r2SCAN gives NaLaCo4P4 (P4/mmm) a permittivity at 633 nm (ε1) of 1.7 and a permittivity at 633 nm (ε2) of 15. r2SCAN gives La3Hf (I4/mmm) a permittivity at 633 nm (ε1) of -15 and a permittivity at 633 nm (ε2) of 26. r2SCAN predicts that La2Ru2Cu (Immm) has a permittivity at 633 nm (ε1) of 5.8 and a permittivity at 633 nm (ε2) of 25. r2SCAN predicts that TaPd5 (Cmmm) has a permittivity at 633 nm (ε1) of 5.0 and a permittivity at 633 nm (ε2) of 37. r2SCAN gives Ta2NiRh2 (Cmc2_1) a permittivity at 633 nm (ε1) of 11 and a permittivity at 633 nm (ε2) of 18. r2SCAN gives Y4RhZn3 (P4/mmm) a permittivity at 633 nm (ε1) of -3.0 and a permittivity at 633 nm (ε2) of 14. r2SCAN predicts that MnPd7 (Fm-3m) has a permittivity at 633 nm (ε1) of -13 and a permittivity at 633 nm (ε2) of 15. r2SCAN predicts that Pt5Au3 (Pmmm) has a permittivity at 633 nm (ε1) of -16 and a permittivity at 633 nm (ε2) of 18.